Computed values

1. Sc<sub>2</sub>Pd<sub>2</sub>Bi (space group P4/mbm, #127): r2SCAN meta-GGA smallest palladium–palladium separation d<sub>min</sub> 2.76 angstrom, closest Sc–Pd contact distance 2.81 angstrom, closest Pd–Bi contact distance 3.01 angstrom
2. La2YRhO6 (space group P21/c), La vacancy, in the growth that favours it most: r2SCAN with HSE06 band edges (remark: further charges may be stable) defect formation energy at the valence band maximum (q = -2) 3.85 eV, defect formation energy at the valence band maximum (q = -3) 5.11 eV